Computed values

RuCu3Al6 (P3m1) / DFT (PBEsol) / atomic volume: 14.8 Å^3/atom
cubic LiGa(110)/cubic MgO(100) / r²SCAN+rVV10 (remark: this method failed a lab check: work of separation) / work of separation W_sep: 0.587 J m-2
Ca2MgN2 (C2/m), ε_biax = +1% in the (001) plane / DFT (LDA) / E(ε) − E(0): 1.676 meV atom⁻¹ / average in-plane stress (σxx + σyy)/2 (tensile > 0): 1.563 GPa
CuAl2Cr3Se8 (R3m) / DFT (r2SCAN) / modulus of rigidity (G): 39.4 GPa / modulus of elasticity in tension: 101 GPa / Poisson's ratio (μ): 0.29 / calculated density: 5.20 g cm⁻³ / modulus of hydrostatic compression: 79.1 GPa / universal elastic anisotropy (AU): 0.30
Mg6Al7 (R-3m) / DFT (r2SCAN) / superconducting gap Δ: 0.045 meV / London length λL: 36 nm / coherence length in the superconducting state: 3200 nm / γ (with electron-phonon mass enhancement): 15 mJ/(K² mol of formula units) / density of states at the Fermi level for both spins: 0.36 per eV per atom / unscreened plasma frequency: 6.5 eV
BaRhIrSn2 (I-4m2) / DFT (PBEsol) / bulk modulus: 78 GPa
Mg5Au (Cmmm) / DFT (r2SCAN) / atomic volume: 20.1 Å^3/atom
Cu2CoTi3S8 (R-3m) / DFT (r2SCAN) / formation energy from the elements: -1.12 eV atom⁻¹
Cs2BaSn2Te4 (C2/m) / DFT (PBEsol) (remark: doubtful) / mean electronic dielectric constant ε∞: 8.502 / polarization-averaged long-wavelength refractive index: 2.916
Li2Sb (P-62c) / DFT (r2SCAN) / modulus of rigidity (G): 24.9 GPa / modulus of elasticity in tension: 59.4 GPa / Poisson's ratio (μ): 0.19 / calculated density: 3.80 g cm⁻³ / modulus of hydrostatic compression: 32.1 GPa / universal elastic anisotropy (AU): 0.93; vs expt.: density 3.79 g/cm³ (Mg2Ga type, directly measured density)
Li4FeRuO6 (C2) / r²SCAN+U / principal EFG component Vzz at the Fe site: 1.18 ×10²¹ V/m² / asymmetry parameter of the electric field gradient at Fe: 0.30 / principal EFG component Vzz at the Ru site: -0.93 ×10²¹ V/m² / asymmetry parameter of the electric field gradient at Ru: 0.24 / Ru NQCC (absolute value): 10.4 MHz / highest Ru NQR frequency: 3.08 MHz
Ca4MgSi2N6 (Fddd), conduction electrons / r²SCAN + SOC / S at carrier concentration 1e+18 cm⁻³ and T = 300 K: -456 uV/K / S at carrier concentration 1e+19 cm⁻³ and T = 300 K: -278 uV/K / S at carrier concentration 1e+20 cm⁻³ and T = 300 K: -158 uV/K / S at carrier concentration 1e+21 cm⁻³ and T = 300 K: -52 uV/K